Calculated properties

| crystal | space group | theory | result |
|---|---|---|---|
| Bi2 Ga1 In1 O6 | No. 187 | PBEsol | unit cell volume (10 atoms) 143.5 Å³ |
| C1 In1 Ti2 | No. 160 | HSE12s | unit cell volume (hexagonal axes) 177.5 Å³; number of formula units Z 3 |
| B3 C2 Ni2 Th2 | No. 63 | r2SCAN | unit cell volume 449.6 Å³; number of atoms in the cell 36 |
| Cr1 La2 N6 Re1 | No. 225 | PBEsol | unit cell volume 459.2 Å³; number of atoms in the cell 40 |
| TaNbSe | P4/nmm | HSE06+D3(BJ) | unit cell volume 102.7 Å³; number of atoms in the cell 6 |
| AgCd2AlSe4 | I-42m | r2SCAN | unit cell volume (16 atoms) 427.0 Å³ |
| SrCaMgAl | F-43m | r2SCAN | unit cell volume 487.0 Å³; number of atoms in the cell 16; volume per atom 30.44 Å³ |
| LaYTl2S4 | P2/m | r2SCAN | unit cell volume 222.7 Å³; number of atoms in the cell 8; volume per atom 27.83 Å³ |
| Ge3 Mg4 Sr1 | No. 123 | SevenNet-0 (machine-learned potential) | unit cell volume 184.4 Å³; number of atoms in the cell 8; volume per atom 23.05 Å³ |
| Ba1 Bi2 Pd2 | No. 129 | r2SCAN+rVV10 | unit cell volume (10 atoms) 260.6 Å³ |
| Ga1 Pt6 U1 | No. 123 | r2SCAN | unit cell volume 131.5 Å³; number of formula units Z 1 |
| Cd1 O1 | No. 136 | PET-OMAD-S (machine-learned potential) | unit cell volume 134.7 Å³; number of atoms in the cell 8 |